Q: What does r2SCAN give for Cd3Zn4Se7 in R3m?
A: The unit cell volume (hexagonal axes) is 1061 Å³, the number of formula units Z is 3 and the volume per atom is 25.25 Å³.